## Cs2AuCuO2 in C2/m
MACE-MPA-0 (machine-learned potential) results
unit-cell volume: 349.1 Å³
number of formula units Z: 2
volume per atom: 29.09 Å³

## RhAsS in P213
MACE-MPA-0 (machine-learned potential) results
unit-cell volume: 201.8 Å³
number of formula units Z: 4

## Cd3ZnS2Se2 in Cmm2
r2SCAN+D3(BJ) results
unit-cell volume: 399.7 Å³
number of formula units Z: 2

## ZrSiC2 in R3m
PBE results
unit-cell volume (hexagonal axes): 162.0 Å³
number of formula units Z: 3

## cobalt monosilicide in P21/c
HSE06 results
unit-cell volume: 83.12 Å³
number of formula units Z: 4
volume per atom: 10.39 Å³

## zirconium germanate in Pmmn
LDA results
unit-cell volume (Z = 2): 122.7 Å³

## HfS2 in Pca21
PET-OMat-S (machine-learned potential) results
unit-cell volume (Z = 4): 238.5 Å³
volume per atom: 19.87 Å³

## SrCaYAgSe4 in P2/m
PBEsol results
unit-cell volume (8 atoms): 202.3 Å³

## Au3CuGa2 in Pmmn
PET-MAD-S 1.6 (machine-learned potential) results
unit-cell volume (12 atoms): 196.1 Å³

## CsRb2Ag3Sb2 in R3m
r2SCAN+rVV10 results
unit-cell volume (hexagonal axes, Z = 3): 821.5 Å³
volume per atom: 34.23 Å³

## K3Al2V3O12 in Ia-3d
r²SCAN results
unit-cell volume (160 atoms): 1968 Å³
volume per atom: 12.30 Å³

## Nb2PS in Pmm2
r²SCAN results
unit-cell volume (4 atoms): 63.24 Å³

## indium bismuthide in Fm-3m
PET-OMAD-S (machine-learned potential) results
unit-cell volume: 237.4 Å³
number of atoms in the cell: 8

## InPbBi in Pnma
r2SCAN+rVV10 results
unit-cell volume (12 atoms): 365.0 Å³

## Co5CuSn2 in Pmm2
PET-OMat-S (machine-learned potential) results
unit-cell volume: 105.3 Å³
number of atoms in the cell: 8
volume per atom: 13.16 Å³

## Zn2TaN3 in Cmc21
r2SCAN+rVV10 results
unit-cell volume: 299.3 Å³
number of formula units Z: 4
volume per atom: 12.47 Å³